Calculated properties

With PBE+D3(BJ), we obtain for copper(II) chloride (space group P3̄m1) a conventional cell volume (Z = 1) of 59.09 Å³.
With r²SCAN+rVV10, we obtain for Mg(IO₃)₂·4H₂O (space group P2₁/c) a unit cell volume (42 atoms) of 436.4 Å³ and a volume per atom of 10.39 Å³.
With DFT (PBEsol), we obtain for Mg₂HgZnSe₄ (space group I4̄) a conventional cell volume of 412.8 Å³, a number of atoms in the cell of 16 and a volume per atom of 25.80 Å³.
Calculations on BeZn₃Se₄ (space group R3m) with HSE06 hybrid DFT yield a unit-cell volume (hexagonal axes, Z = 3) of 519.1 Å³.
With r²SCAN+U, we obtain for Cr2NbO6 (space group Pbcn) a volume of the unit cell of 371.9 Å³ and a number of atoms in the cell of 36.
With DFT (PBE), we obtain for MgZrSb2 (space group R-3m) a cell volume (hexagonal axes, Z = 3) of 315.3 Å³.
With r2SCAN meta-GGA, we obtain for TaNb₅N₆ (space group Amm2) a unit cell volume (24 atoms) of 260.5 Å³.
Calculations on Al₄In₂N₅As (space group P1) with MACE-MPA-0 (machine-learned potential) yield a unit cell volume of 165.6 Å³ and a number of atoms in the cell of 12.
With r2SCAN meta-GGA, we obtain for ZnCoON (space group P4/nmm) a unit cell volume of 94.64 Å³ and a number of formula units Z of 2.
Calculations on Pb₂BiTaO₆ (space group Pmm2) with rev-vdW-DF2 yield a volume of the conventional unit cell (10 atoms) of 169.6 Å³.
With rigid-ion Morse (force field), we obtain for magnesium metasilicate (space group C2/m) a conventional cell volume (Z = 4) of 189.9 Å³.
Calculations on MgNiO₂ (space group C2/m) with PET-OMat-S (machine-learned potential) yield a volume of the conventional unit cell (Z = 6) of 228.4 Å³ and a volume per atom of 9.515 Å³.
Calculations on titanite-type CaAlTaO₅ with r2SCAN meta-GGA yield a unit cell volume (32 atoms) of 402.9 Å³.
Calculations on Al₈Ge (space group I4/mmm) with revTPSS yield a unit cell volume (18 atoms) of 292.0 Å³.
With DFT (PBEsol), we obtain for magnesite (magnesium carbonate) a unit-cell volume (hexagonal axes) of 279.3 Å³ and a number of atoms in the cell of 30.
Calculations on CePtGa₃ (space group I4̄m2) with SevenNet-l3i5 (machine-learned potential) yield a cell volume V (Z = 2) of 193.3 Å³.
With r²SCAN+rVV10, we obtain for WSi₂O₇ (space group P2₁) a volume of the conventional unit cell of 1027 Å³ and a number of atoms in the cell of 80.
Calculations on Ge₂Ga₂O₅ (space group P3̄m1) with r²SCAN+rVV10 yield a volume of the conventional unit cell (9 atoms) of 103.7 Å³ and a volume per atom of 11.53 Å³.
With DFT (PBEsol), we obtain for SiGe4C3 (space group I-42m) a unit-cell volume (Z = 2) of 225.5 Å³.
Calculations on Pt₈Cu (space group I4/mmm) with r2SCAN meta-GGA yield a volume of the unit cell of 268.4 Å³, a number of formula units Z of 2 and a volume per atom of 14.91 Å³.
With r2SCAN meta-GGA, we obtain for K₂HI₂O₆Cl (space group Pca2₁) a volume of the conventional unit cell (Z = 4) of 848.6 Å³.
With DFT (PBE), we obtain for SiGeO₄ (space group Cmmm) a cell volume of 107.2 Å³ and a number of formula units Z of 2.
With r2SCAN meta-GGA, we obtain for AgAu₆In (space group P6̄m2) a conventional cell volume (8 atoms) of 143.3 Å³ and a volume per atom of 17.92 Å³.
Calculations on KHgPaCl₆ (space group P3̄1c) with r²SCAN+rVV10 yield a cell volume V (Z = 2) of 641.7 Å³ and a volume per atom of 35.65 Å³.